First-principles data

Compound & Space group & System & observed & Theory & Remark & Result \\
\hline
GaAlN2 & R3m & - & - & HSE06 hybrid DFT & - & theoretical band gap 3.88 eV \\
La₂Ge₃ & #71 & - & - & r2SCAN meta-GGA & - & states at the Fermi level 0.32 per eV per atom \\
wurtz-stannite Cu₂CdSiS₄ & - & at 7.5 GPa & - & r2SCAN meta-GGA & - & static permittivity 8.9 \\
β-AgVO3 & Cm & - & - & r2SCAN meta-GGA & - & strongest infrared line 490 cm-1; strongest infrared line's intensity 1910 km/mol; total infrared intensity 5324 km/mol; highest polar longitudinal frequency 919 cm-1 \\
β-Li3PO4 & Pmn21 & Mg on Li's site, site 2a at 0 0.16 0 & - & r2SCAN with HSE06 band edges & - & zero phonon line (hole capture at charge 0) 6.99 eV; relaxation energy (hole capture at charge 0) 1.46 eV; mean phonon energy (hole capture at charge 0) 76 meV; lower bound on the Huang Rhys factor (hole capture at charge 0) 19.3; classical barrier to nonradiative capture (hole capture at charge 0) 5.22 eV; emission peak if radiative (hole capture at charge 0) 5.53 eV \\
TiV₄Ga & #65 & - & - & r2SCAN meta-GGA & - & bulk modulus 125 GPa \\
Rh₄GaSi₃ & #146 & - & - & r2SCAN meta-GGA & - & states at the Fermi level per eV per atom of its element (Rh 4d) 0.76; states at the Fermi level per eV per atom of its element (Ga 4s) 0.048; states at the Fermi level per eV per atom of its element (Ga 4p) 0.26; states at the Fermi level per eV per atom of its element (Si 3p) 0.29 \\
Zr₆InGa₂N₃ & #12 & on the lattice of Zr6AlGa2N3 & - & r2SCAN+rVV10 & - & density of states within about 0.4 eV of the Fermi level 0.366 states/eV per atom \\
SrBi2HfO6 & R3 & at 3 GPa & - & WC & - & theoretical band gap 3.11 eV \\
Ba₂ScAlTe₅ & #36 & - & - & r2SCAN+rVV10 & - & rms displacement at 298 K (Ba, a) 0.102 Å; rms displacement at 298 K (Ba, b) 0.131 Å; rms displacement at 298 K (Ba, c) 0.130 Å; rms displacement at 298 K (Sc, a) 0.106 Å; rms displacement at 298 K (Sc, b) 0.119 Å; rms displacement at 298 K (Sc, c) 0.116 Å \\
FeZn₅ & #65 & - & - & r2SCAN meta-GGA & - & largest spin moment within a sphere 2.55 μB \\
La₂AgIrO₆ & #148 & - & - & r2SCAN meta-GGA & - & mean spins with what they induce (Ir) 2 μB \\
CuRh₂O₄ & #227 & - & CuRh2O4 (tetragonally distorted spinel, I41/amd): Curie-Weiss temperature -70 K & r2SCAN meta-GGA & - & Curie temperature 203 K; mean field temperature 230 K; Curie Weiss temperature 230 K; magnon bandwidth 160 meV \\
Gd2CuO4 & I4/mmm & Cu and Gd on each other's sites, charge: 0 & - & r2SCAN meta-GGA & - & energy to exchange two nearby atoms 1.86 eV \\
(010)-oriented Mg₅Pd₆Si surface & #65 & outermost layer 2 Mg, subsurface 2 Pd & - & r2SCAN meta-GGA & - & surface energy 1.11 J/m² \\
CoNi3Ge4 & Pm & - & - & r2SCAN meta-GGA & - & electrons per atom (filled shells, Co 3d) 8.0; band centre from the Fermi level (filled shells, Co 3d) -1.83 eV; electrons per atom (filled shells, Ni 3d) 8.9; band centre from the Fermi level (filled shells, Ni 3d) -2.46 eV; electrons per atom (filled shells, Ge 4s) 1.5; band centre from the Fermi level (filled shells, Ge 4s) -9.10 eV \\
AgIn & Pmmn & - & - & r2SCAN meta-GGA & - & reflectance (450 nm) 80 %; reflectance (550 nm) 79 %; reflectance (633 nm) 79 %; reflectance (650 nm) 78 % \\
Cu₃VTeS₃ & #160 & - & - & r2SCAN + spin-orbit coupling & The undoped crystal's own electrons and holes change the coefficient by 10 μV/K or more up to 10¹⁸ per cm³ at 900 K, and the second set's often at heavier doping and lower temperature too. Those values hang on the gap, and on giving electrons and holes the same relaxation time. r2SCAN usually makes a gap too narrow. HSE06 gives these bands a gap of 1.56 eV & undoped carriers of each sign (600 K) 4.3e+16 per cm³; undoped carriers of each sign (900 K) 1.7e+18 per cm³ \\
GaAlP2 & R3m & - & - & r2SCAN meta-GGA & - & thermal pressure at 300 K (a) 1.2 MPa/K; thermal pressure at 300 K (b) 1.2 MPa/K; thermal pressure at 300 K (c) 1.1 MPa/K \\
ferrielectric CuInP₂S₆ & - & holes & - & r2SCAN + spin-orbit coupling & - & highest power factor over relaxation time (300 K) 22 ×10¹⁰ W/(m K² s); highest power factor over relaxation time (600 K) 39 ×10¹⁰ W/(m K² s); highest power factor over relaxation time (900 K) 42 ×10¹⁰ W/(m K² s) \\
Rh₃Ir & #139 & - & - & r2SCAN meta-GGA & - & energy of formation -0.02 eV per atom \\
YCu₄Sn & #216 & 119Sn Mössbauer spectroscopy & - & r2SCAN meta-GGA & - & isomer shift against CaSnO3 or SnO2 (Sn) 1.81 mm/s; quadrupole splitting (Sn) 0.00 mm/s \\
AgScSe2 & R3m & - & - & r2SCAN meta-GGA & - & mean Bader charge (Ag) 0.36 e; mean Bader charge (Sc) 1.80 e; mean Bader charge (Se) -1.08 e \\
PtRh₂Al₄ & #65 & - & - & PET-OMat-S (machine-learned potential) & without LO-TO splitting & top optical phonon 364 cm⁻¹ \\
MnBr₂ & #164 & - & formation enthalpy -92 kcal/mol, or -1.33 eV/atom (298 K, from Mn(s) and liquid Br2, evaluated from literature data) & PET-OMATPES (a learned potential that was trained on r2SCAN), at its own relaxed structure and not DFT's & - & energy of formation -1.29 eV per atom \\
Y₂AuCuSi₂ & #187 & Zn-on-Cu substitution, 1 in 4 & - & SOGGA & - & density of states within about 0.4 eV of the Fermi level 0.482 states/eV per atom \\
Mo₂BC & #63 & - & Young's modulus 460 GPa (orthorhombic) & optB86b-vdW & - & isotropic shear modulus 189 GPa; isotropic Young's modulus 475 GPa; isotropic Poisson's ratio 0.257; elastic constant C11 538 GPa; elastic constant C12 211 GPa; elastic constant C13 224 GPa \\
amorphous 76.1SiO₂-8.7P₂O₅-15.2CaO (mol%) & - & - & - & r2SCAN+rVV10 & a learned potential made the glass; the cells have voids & mean Born charge (Ca) 2.34 e; mean Born charge (O) -1.62 e; mean Born charge (P) 3.37 e; mean Born charge (Si) 3.26 e \\
cubic LaPt₂(100)/monoclinic As₂Te₃(001) interface & - & - & - & r2SCAN+rVV10 & - & shortest distance across 2.43 Å; interface dipole -1.17 eV \\
(001)-oriented Sc₄GeTe₄ surface & #12 & outermost layer Te, subsurface Sc & - & r2SCAN+rVV10 & - & work function 4.93 eV \\
K₂AuAlCl₆ & #5 & - & - & r2SCAN+rVV10 & - & field gradient Vzz (K) 1.65 ×10²¹ V/m²; field gradient's asymmetry (K) 0.30; quadrupole coupling size (K) 2.40 MHz; highest NQR line (K) 1.22 MHz; field gradient Vzz (Al) -0.31 ×10²¹ V/m²; field gradient's asymmetry (Al) 0.65 \\
Cs₂ZnH₄ & #62 & - & - & HSE06 hybrid DFT & - & electronic permittivity 3.01; refractive index 1.73; birefringence 0.003; reflectance below the gap 0.072; electronic polarisability 14.3 Å³ per formula unit \\